Simulation summary

Calculations on rhombohedral Tl2ZnGeCl6 in #148 with r2SCAN+rVV10 shifted to the HSE06 gap yield a refractive index at long wavelengths of 2.16, an electronic permittivity of 4.67, a refractive index at 589 nm of 2.26, a birefringence at long wavelengths of 0.024, a birefringence at 589 nm of 0.028 and a Abbe number of 15.